Crystal	Symmetry	System	Theory	Remark	Result
Bi4PoTe4Se	#12	-	rev-vdW-DF2	-	volume per atom 34 A^3/atom
RbTlCl2	#123	-	r²SCAN+rVV10	-	Vzz(Rb) 0.68 ×10²¹ V/m²; rubidium electric field gradient (EFG) asymmetry parameter 0.00; modulus of the rubidium nuclear quadrupole coupling e²Qq/h 2.20 MHz; highest Rb NQR frequency 1.10 MHz; Vzz(Tl) -0.25 ×10²¹ V/m²; thallium electric field gradient (EFG) asymmetry parameter 0.00
La2Pd4AuSb3	#21	substitutional Cu impurity at the Pd site (Cu_Pd) (site 2 of 3), 1/12 substitution	TM	-	DOS near EF (about ±0.4 eV) 0.431 states/eV per atom
NaAgGa2Te4	#82	-	SCAN	-	formation energy per atom -0.4 eV atom⁻¹
SnCd2STe2	#44	-	BLYP	doubtful: it includes the strain energy of another functional's geometry	formation energy per atom -0.3 eV atom⁻¹
ScAuGe	#62	-	r2SCAN meta-GGA	-	density of states at the Fermi level 0.12 per eV per atom
Zr2NbTe4	#12	-	r²SCAN+rVV10	-	minimum Nb–Te interatomic distance 2.82 angstrom; minimum Zr–Te interatomic distance 2.87 angstrom
VPd7	I4/mmm	+3% biaxial strain in the (110) plane	MEAM (force field)	-	volume per atom 15 A^3/atom
AcSAt	#166	-	r²SCAN+rVV10	-	minimum Ac–S interatomic distance 2.93 angstrom; minimum Ac–At interatomic distance 3.56 angstrom
Ti8InBi2	#12	-	r2SCAN meta-GGA	metallic, and in good metals electrons carry most of the heat	Pugh's ratio B/G 2.09; vl 4.72 km/s; transverse elastic wave velocity vt 2.55 km/s; average sound velocity 2.85 km/s; T_Debye 318 K; theoretical minimum κL 0.77 W m⁻¹ K⁻¹
MgS	F-43m	-	GW (G0W0@r²SCAN)	-	calculated minimum direct energy gap 5.55 eV; Z(VBM) 0.79; CBM quasiparticle weight Z 0.83
CuBe2GaS4	#121	(102) slab	r2SCAN meta-GGA	-	surface formation energy 0.6 J/m²
Be2CON2	#194	-	r²SCAN+rVV10	-	calculated energy gap 3.6 eV
Ga4GeSb2Te	#121	-	r2SCAN meta-GGA	-	net magnetic moment μ 0.0 Bohr magnetons per atom
RbAcGeO4	#11	-	r2SCAN meta-GGA	-	Vzz(Ge) -4.93 ×10²¹ V/m²; germanium electric field gradient (EFG) asymmetry parameter 0.06; modulus of the germanium nuclear quadrupole coupling e²Qq/h 23.4 MHz; highest Ge NQR frequency 3.90 MHz
Pd0.25Rh0.75Te	#194	random alloy	r2SCAN meta-GGA	-	mean nearest-neighbour Pd–Pd distance 2.80 angstrom; average Pd–Rh nearest-neighbor distance 2.85 angstrom; average Pd–Te nearest-neighbor distance 2.80 angstrom; mean nearest-neighbour Rh–Rh distance 2.87 angstrom; average Rh–Te nearest-neighbor distance 2.73 angstrom
Y2FeAlO6	P21/c	-	r²SCAN+U	-	minimum Al–O interatomic distance 1.90 angstrom; minimum Fe–O interatomic distance 2.01 angstrom; minimum Y–O interatomic distance 2.24 angstrom
ilmenite-type LiAsO3	R-3	-	TM	-	formation energy per atom -1.7 eV atom⁻¹
CdInGaSe2Te2	#5	at 4 GPa	r2SCAN meta-GGA	-	a-axis length 8.305 angstrom; b-axis length 11.11 angstrom; c-axis lattice parameter 5.950 angstrom; crystallographic density Dx 5.925 g cm⁻³; ⟨dNN⟩ 2.514 angstrom; shortest bond length from In to its first coordination sphere 2.579 angstrom
Y2Ni4ZnSn3	#115	-	r2SCAN meta-GGA	-	average QTAIM atomic volume of Y 16.3 Å³; average QTAIM atomic volume of Ni 16.7 Å³; average QTAIM atomic volume of Zn 15.9 Å³; average QTAIM atomic volume of Sn 22.6 Å³
LaHg2	#191	-	r2SCAN meta-GGA	-	net magnetic moment μ 0.1 Bohr magnetons per atom
Mn2TiGa	#225	-	r2SCAN meta-GGA	-	⟨q_Bader⟩(Mn) -0.16 e; ⟨q_Bader⟩(Ti) 0.94 e; ⟨q_Bader⟩(Ga) -0.63 e
Sr2Ir2Al3	#12	-	r2SCAN meta-GGA	-	ρλ along the worst axis 41.6 ×10⁻¹⁶ Ω m²
BaRh2B2	#70	-	r2SCAN meta-GGA	-	ħω_p (intraband, unscreened) 2.45 eV; lowest of the three principal unscreened plasma energies 2.22 eV; lowest plasmon energy ħω_pl 12.46 eV; solar energy absorption of an opaque layer 53 %; luminous transmittance T_lum for a 10 nm thin film 25 %; bandwidth of hyperbolic dispersion 0.00 eV